Computed values

Task: estimate the LDA result for Al$_{6}$BN$_{8}$Sc in P3m1 (remark: doubtful: it includes the strain energy of another functional's geometry).
Answer: E$_{f}$ -1.6 eV per atom

Task: estimate the r²SCAN+U result for Ag$_{2}$CuO$_{4}$Pt in P2/m.
Answer: E_above_hull 0.0 meV per atom, theoretical density 8.51 g/cm³ and formation energy E$_{f}$ calculated with spin–orbit coupling (SOC) -0.575 eV per atom

Task: estimate the r²SCAN result for Ag2PdF5 in C2/c.
Answer: ω$_{max}$ 563 cm-1, maximum ω$_{LO}$(Γ) 550 cm-1, arithmetic mean of the phonon frequencies 212 cm-1, Debye temperature Θ$_{D}$ based on the mean phonon frequency ⟨ω⟩ 406 K, maximum phonon gap 37 cm-1 and zero-point energy correction 39.4 meV per atom

Q: What does r²SCAN give for DyZnPO in R-3m (remark: without LO-TO splitting)?
A: The highest Γ-point phonon frequency is 472 cm-1.

Task: estimate the r²SCAN result for InO$_{6}$ScTe in P312.
Answer: hole eff. mass (ab plane) 14 m₀ and hole effective mass along c 2.1 m₀

Task: estimate the Boltzmann equation in r²SCAN result for LiO$_{8}$Ta$_{3}$ in P2$_{1}$/c.
Answer: proportion of κ$_{L}$ due to wave-like phonon tunnelling at room temperature (Boltzmann equation, r2SCAN) 16.91 %, lattice thermal conductivity anisotropy ratio κ$_{max}$/κ$_{min}$ at room temperature (BTE, r2SCAN) 1.48, r2SCAN BTE phonon thermal conductivity κ$_{ph}$ in the direction of poorest heat conduction at room temperature 2.68 W/m-K, mean fractional phonon linewidth at room temperature from r²SCAN Boltzmann transport calculations 2.77 % and r²SCAN-calculated mean κ$_{ph}$ at room temperature 3.28 W/m-K

Task: estimate the time-dependent r²SCAN result for Ce$_{2}$Rb$_{2}$S$_{5}$ in Cmce.
Answer: main peak position of the TDDFT energy-loss function 27.0 eV

Q: What does r²SCAN+U give for CrCs$_{2}$F$_{6}$Na in R$\bar{3}$m?
A: The rms vibrational amplitude of cesium in the c direction at 298 K is 0.132 angstrom, the rms displacement of Cs perpendicular to c at 298 K is 0.120 angstrom, the rms vibrational amplitude of sodium in the c direction at 298 K is 0.107 angstrom, the rms displacement of Na perpendicular to c at 298 K is 0.116 angstrom, the rms vibrational amplitude of chromium in the c direction at 298 K is 0.090 angstrom and the rms displacement of Cr perpendicular to c at 298 K is 0.092 angstrom.

Q: What does r²SCAN give for Ba$_{3}$CrO$_{6}$ in Cmc2$_{1}$?
A: The largest linear electro-optic coefficient is 10.7 pm/V, the maximum electro-optic figure of merit n³r is 103 pm/V and the max. EO figure of merit n³r/ε$_{r}$ (ε$_{r}$ parallel to the field) is 7.06 pm/V.

Q: What does r²SCAN give for LaSc2Cu in P4/mmm, #123?
A: The Fermi-level density of states is 1.21 per eV per atom.

Task: estimate the r²SCAN result for Cd$_{6}$HgSe$_{7}$ in R3m.
Answer: conduction-band effective mass 0.07 m₀

Q: What does HSE give for CsEuInTe3 in Cmcm?
A: The calculated minimum direct band gap is 0.93 eV.

Task: estimate the r²SCAN result for the (111) surface plane of Ni$_{2}$Sc in Fd$\bar{3}$m (top layer half a plane of Sc, then 3 Ni).
Answer: vacuum work function 3.1 eV

Q: What does r²SCAN give for CaY$_{2}$Zn$_{2}$ in Cmcm?
A: The spectral width of the hyperbolic regime is 0.00 eV and the mean ε2 over 800–2500 nm (interband only, no Drude term) is 34.

Task: estimate the r²SCAN result for Be$_{2}$MgP$_{2}$ in P$\bar{3}$m1 (600 K).
Answer: κ$_{L}$,a 6.6 W/m-K, phonon thermal conductivity along b 6.6 W/m-K and κ$_{L}$ along c 4.9 W/m-K

Q: What does GGA-PBEsol give for Be$_{2}$Mo in Fd$\bar{3}$m?
A: The ρ(300 K) for 8 nm × 8 nm wire is 41.0 μΩ cm.

Q: What does r²SCAN give for Rh$_{3}$SnTi$_{2}$ in P$\bar{3}$m1?
A: The EFG V$_{zz}$ (Sn) is -4.62 ×10²¹ V/m² and the asymmetry parameter of the electric field gradient at Sn is 0.00.

Q: What does HSE give for C$_{11}$H$_{14}$Cl$_{2}$O in P2$_{1}$?
A: The calculated minimum direct band gap is 4.64 eV and the calculated band gap with SOC is 4.64 eV.

Task: estimate the r²SCAN with HSE06 band edges result for a Sb vacancy (VSb) in O$_{6}$Sb$_{2}$W in P$\bar{1}$ (Wyckoff 2i, x = 0.42, y = 0.37, z = 0.33, growth conditions giving the defect its lowest formation energy).
Answer: defect formation energy of the +1 charge state for E$_{F}$ at the valence band edge 3.12 eV, defect formation energy of the 0 charge state for E$_{F}$ at the valence band edge 4.33 eV, defect formation energy of the -1 charge state for E$_{F}$ at the valence band edge 5.05 eV and defect formation energy of the -3 charge state for E$_{F}$ at the valence band edge 7.49 eV

Q: What does r²SCAN with HSE06 band edges give for a Ru vacancy (VRu) in PRuS in P2$_{1}$/c (in the growth environment that most promotes this defect) (remark: further charges may be stable)?
A: The defect formation energy of the +4 charge state for E$_{F}$ at the valence band edge is 2.83 eV, the defect formation energy of the +2 charge state for E$_{F}$ at the valence band edge is 2.74 eV, the defect formation energy of the +1 charge state for E$_{F}$ at the valence band edge is 2.52 eV, the defect formation energy of the 0 charge state for E$_{F}$ at the valence band edge is 3.20 eV, the defect formation energy of the -1 charge state for E$_{F}$ at the valence band edge is 4.08 eV and the defect formation energy of the -2 charge state for E$_{F}$ at the valence band edge is 5.19 eV.

Task: estimate the r²SCAN result for ReScW$_{3}$ in R3m.
Answer: bulk modulus B$_{0}$ 251 GPa

Q: What does r²SCAN + SOC give for Ni$_{2}$RhZn in I4/mmm?
A: The m$_{orb}$(Ni) for M ∥ c is 0.039 μB and the local orbital moment on Ni for spin quantisation along the a axis is 0.028 μB.

Q: What does r²SCAN with HSE06 band edges give for Zr on the In site (ZrIn) in In$_{2}$P$_{4}$SnZn in I$\bar{4}$2m (in the growth environment that most promotes this defect) (remark: further charges may be stable)?
A: The defect formation energy E^f for a mid-gap Fermi level is 1.85 eV.

Task: estimate the r²SCAN+rVV10 result for Bi$_{4}$CaIn in Cmcm.
Answer: E$_{f}$ -0.2 eV per atom

Q: What does r²SCAN+U give for Mn3GeO4 in Pmn21?
A: The bulk modulus B$_{0}$ is 85 GPa.

Task: estimate the r²SCAN result for Ta5Nb4Au2 in P-1.
Answer: bulk resistivity times mean free path along the axis where the product is largest 18.8 ×10⁻¹⁶ Ω m²

Q: What does Boltzmann equation in r²SCAN+U give for CrMgO$_{8}$P$_{2}$Sr in P$\bar{1}$?
A: The proportion of κ$_{lat}$ due to intermode phonon tunnelling at room temperature (Boltzmann transport, r²SCAN+U) is 22.92 % and the mean fractional linewidth ⟨Γ/ω⟩ at room temperature from the r2SCAN+U phonon Boltzmann equation is 3.51 %.

Task: estimate the r²SCAN result for a random alloy of LaAuGeSn (Sn content 25%) in P6$_{3}$mc.
Answer: mixing enthalpy ΔH$_{mix}$ 9.2 meV per atom, regular solution parameter Ω 0.148 eV per shared site, theoretical density 9.45 g/cm³ and relative volume of mixing ΔV$_{mix}$/V$_{Vegard}$ 0.3 %

Q: What does r²SCAN+U give for Np$_{2}$O$_{9}$P$_{2}$ in Cmce?
A: The volume is 16 Å³ per atom.

Task: estimate the r²SCAN result for Ge3NbN5 in P-3m1.
Answer: calculated band gap E$_{g}$ 0.0 eV

Task: estimate the r²SCAN+rVV10 result for I-4 ZnAl2Te4(100) on I4/m Ba2CaWO6(110).
Answer: work of separation 0.34 J m-2, shortest nearest-neighbor distance across the interface 2.24 angstrom and interface dipole 1.96 eV

Task: estimate the r²SCAN result for a He interstitial defect (He$_{i}$) in O$_{9}$Sr$_{2}$Ta$_{5}$ in P4/mmm.
Answer: total magnetic moment of the cell with one extra He atom relative to the pristine cell 0.00 μB